- monoclinic zinc diarsenide: BEEF-vdW volume of the conventional unit cell 594.2 Å³, number of formula units Z 8
- NaAu3ZrTe4 [P-43m, no. 215]: vdW-DF3-opt2 volume of the conventional unit cell 277.5 Å³, number of formula units Z 1
- Ga2In2AlN5 [R-3m, no. 166]: DFT-r2SCAN volume of the conventional unit cell (hexagonal axes) 313.1 Å³, number of formula units Z 3
- BaMgAg [I4/mmm, no. 139]: r2SCAN+SOC volume of the conventional unit cell (12 atoms) 381.0 Å³, volume per atom 31.75 Å³
- Au3Ag3Sb2 [P-6m2]: DFT-PBEsol volume of the conventional unit cell 150.5 Å³, number of atoms in the cell 8
- Ti5Nb5As6 [Amm2, no. 38]: DFT-r2SCAN volume of the conventional unit cell 515.5 Å³, number of formula units Z 2, volume per atom 16.11 Å³
- Zn3AsBr3 [Pm, no. 6]: DFT-PBEsol volume of the conventional unit cell 188.6 Å³, number of atoms in the cell 7
- Cu3NiTe2Se2 [Cmm2, no. 35]: HSEsol volume of the conventional unit cell 351.7 Å³, number of atoms in the cell 16, volume per atom 21.98 Å³
- KNiVO4 [R-3, no. 148]: PBE+U volume of the conventional unit cell (hexagonal axes) 651.8 Å³, number of atoms in the cell 42
- Ti3W5 [Im-3m]: optB86b-vdW volume of the conventional unit cell 251.8 Å³, number of atoms in the cell 16
- zinc-blende tin antimonide: SCAN volume of the conventional unit cell 313.8 Å³, number of atoms in the cell 8, volume per atom 39.22 Å³
- Al2SnI2Br4 [P1, no. 1]: rev-vdW-DF2 volume of the conventional unit cell 318.7 Å³, number of formula units Z 1, volume per atom 35.42 Å³